Simulation summary

r2SCAN+rVV10 gives Na$_8$O$_8$H$_6$ (P$\bar{1}$, No. 2) a magnetic moment per atom of 0.00 μB per atom.
HSE06 hybrid DFT predicts that VSe (P6$_3$/mmc, No. 194) has a calculated bandgap energy of 2.65 eV.